- RbK₂ScBr₆ (R3): r²SCAN conventional cell volume (hexagonal axes, Z = 3) 1135 Å³
- Be₃Mn₄Si₃O₁₂Se (P4̄3n): r2SCAN+U conventional cell volume 582.4 Å³, number of formula units Z 2
- FePd2Se2 (Ibam): r²SCAN (remark: doubtful) conventional cell volume 333.7 Å³, number of atoms in the cell 20
- ScGa2AlN4 (Pm): r²SCAN conventional cell volume 95.25 Å³, number of formula units Z 1
- YNbO₄ (P2/c): r²SCAN conventional cell volume (Z = 2) 146.7 Å³, volume per atom 12.22 Å³
- Fe₂SiGe (P2₁): PET-OMat-S (machine-learned potential) conventional cell volume 94.23 Å³, number of formula units Z 2
- orthorhombic PdSe2 (Pbca): revPBE+D3 conventional cell volume (Z = 4) 232.0 Å³, volume per atom 19.33 Å³
- CaInI₃ (Cmcm): r2SCAN+rVV10 conventional cell volume 775.0 Å³, number of atoms in the cell 20
- Lu₅In (P4/mmm): SevenNet-0 (machine-learned potential) conventional cell volume (6 atoms) 169.6 Å³
- SnGe (Imm2): GGA-PBEsol conventional cell volume 342.8 Å³, number of formula units Z 6
- La₂Cu₂Ag (P4/mbm): GGA-PBE conventional cell volume 237.5 Å³, number of atoms in the cell 10
- IrCoAl₂ (P4/mmm): CHGNet 0.3.0 (machine-learned potential) conventional cell volume 50.91 Å³, number of atoms in the cell 4
- Ta₂NbCN₂ (Pm): HSE03+SOC conventional cell volume 69.24 Å³, number of formula units Z 1
- CsSb₂I₅Cl₂ (Fmm2): r2SCAN+rVV10 conventional cell volume 1645 Å³, number of formula units Z 4
- W₂Mo₅Tc₄RuAl₂ (P4/mmm): GGA-PBEsol conventional cell volume (Z = 1) 205.2 Å³
- La₃Zn₂Al (P3̄m1): r²SCAN conventional cell volume 323.4 Å³, number of atoms in the cell 12, volume per atom 26.95 Å³
- antifluorite Li₂O: r2SCAN+rVV10 conventional cell volume (Z = 4) 94.92 Å³, volume per atom 7.910 Å³
- Cs₃AuO (P6₃/mmc): vdW-DF-cx conventional cell volume 346.4 Å³, number of formula units Z 2, volume per atom 34.64 Å³
- Ge2In2O5 (P-3m1): rev-vdW-DF2 conventional cell volume (9 atoms) 122.8 Å³, volume per atom 13.64 Å³
- SnSi₂Ge (P3m1): GGA-PBEsol conventional cell volume 96.47 Å³, number of formula units Z 1, volume per atom 24.12 Å³
- Cd₃BeSe₄ (I4̄2m): HSE conventional cell volume (Z = 2) 405.9 Å³
- 6H-perovskite Ba₃BiIr₂O₉: r²SCAN conventional cell volume 904.2 Å³, number of atoms in the cell 60
- ZnMn₄Fe₃N₈ (P4̄m2): r²SCAN conventional cell volume (Z = 1) 173.6 Å³
- IrAu₄Zn₅ (P4/m): r²SCAN conventional cell volume 152.4 Å³, number of formula units Z 1